DFT results

* Ca2TiSnO6 (space group P4/mmm): DFT (PBE) cell volume (Z = 1) 125.4 Å³
* tetragonal PbZr3O8 (space group I-42m): r2SCAN meta-GGA cell volume 281.8 Å³, number of formula units Z 2, volume per atom 11.74 Å³